Computed values

formula  symmetry  theory  cell volume (8 atoms) [Å³]
α-Sn  Fd-3m  MACE-MPA-0 (machine-learned potential)  286.4